| Compound | Symmetry | Case | Functional | Surface electron affinity [eV] | experiment |
|---|---|---|---|---|---|
| rock-salt zinc monoxide (311) | - | top layer a half-occupied layer of O, then Zn, from the bulk band edges | DFT-HSE06 | 3.98 | ZnO (P63mc): surface electron affinity 4.45 eV |
| Na2Al2Si3O10·2H2O | Fdd2 | (010) surface, ending in H over AlO, from the bulk band edges | DFT-r2SCAN | 2.44 | - |